r2SCAN meta-GGA gives PbSrTi2O6 (Amm2) a unit cell volume of 245.3 Å³ and a number of formula units Z of 2.
r²SCAN+rVV10 predicts that Tl2Ge2Te3 (C2) has a unit cell volume of 435.8 Å³ and a number of atoms in the cell of 14.
r2SCAN meta-GGA gives Ag3VTe4 (silver vanadium telluride) (P-43m) a unit cell volume (Z = 1) of 263.1 Å³ and a volume per atom of 32.89 Å³.
r²SCAN+rVV10 gives C4H5N3 (Cmc21) a unit cell volume of 445.0 Å³, a number of atoms in the cell of 48 and a volume per atom of 9.270 Å³.
r2SCAN meta-GGA gives HgTaO3 (mercury tantalum oxide) (P-4n2) a unit cell volume (40 atoms) of 605.6 Å³ and a volume per atom of 15.14 Å³.
r²SCAN+U gives BiFePaO5 (bismuth iron protactinium oxide) (C2/c) a unit cell volume (Z = 4) of 470.1 Å³ and a volume per atom of 14.69 Å³.
r²SCAN+rVV10 gives TlSbO2 (P2/c) a unit cell volume of 156.7 Å³ and a number of formula units Z of 2.
r²SCAN+rVV10 gives LiAgAs2Te4 (P21/m) a unit cell volume (16 atoms) of 463.0 Å³ and a volume per atom of 28.94 Å³.
PET-OMat-S (machine-learned potential) gives NiCuAl3 intermetallic (Imm2) (remark: doubtful: it relaxed to a cell whose proportions differ from the given one's by over 8%) a unit cell volume (Z = 2) of 133.6 Å³.
r²SCAN+rVV10 gives V14Se3S25 (P3) a unit cell volume (Z = 1) of 781.6 Å³ and a volume per atom of 18.61 Å³.
DFT (PBE) gives CoSi (P63/mmc) a unit cell volume (Z = 2) of 59.62 Å³ and a volume per atom of 14.91 Å³.
MACE-MPA-0 (machine-learned potential) predicts that AlMnPd6 intermetallic (P4/mmm) has a unit cell volume of 121.5 Å³, a number of formula units Z of 1 and a volume per atom of 15.18 Å³.
MACE-MPA-0 (machine-learned potential) gives HfSnGe2O8 (I-4) a unit cell volume (Z = 2) of 255.3 Å³ and a volume per atom of 10.64 Å³.
r2SCAN meta-GGA predicts that FeSiB (Cmcm) has a unit cell volume (Z = 4) of 119.8 Å³.
PET-OMAD-S (machine-learned potential) predicts that Mg6ZnAl intermetallic (Pm-3) has a unit cell volume (Z = 1) of 162.3 Å³ and a volume per atom of 20.29 Å³.
rev-vdW-DF2 predicts that GeBi4Te7 (P-3m1) has a unit cell volume of 399.4 Å³ and a number of formula units Z of 1.
DFT (PBEsol) predicts that KMg4P3 (R-3m) has a unit cell volume (hexagonal axes, Z = 3) of 550.6 Å³.
DFT (PBEsol) predicts that Al4BP5 (R3m) has a unit cell volume (hexagonal axes) of 561.2 Å³, a number of atoms in the cell of 30 and a volume per atom of 18.71 Å³.
DFT (PBEsol) gives CsLiIrCl6 (P312) a unit cell volume (Z = 1) of 263.9 Å³.
r²SCAN+rVV10 gives Al5As3S3 (Cm) a unit cell volume (Z = 2) of 495.7 Å³ and a volume per atom of 22.53 Å³.
DFT (PBEsol) predicts that rock-salt zirconium nitride has a unit cell volume (8 atoms) of 94.35 Å³.
r2SCAN meta-GGA gives HfAuGa (P-6m2) a unit cell volume of 108.4 Å³, a number of formula units Z of 2 and a volume per atom of 18.07 Å³.
PW91 gives gallium arsenide (GaAs) a unit cell volume (8 atoms) of 189.8 Å³ and a volume per atom of 23.73 Å³.
CHGNet 0.3.0+D3(BJ) (machine-learned potential) predicts that C2N2Se (Pbca) (remark: doubtful: it relaxed to a cell whose proportions differ from the given one's by over 8%) has a unit cell volume of 708.0 Å³ and a number of formula units Z of 8.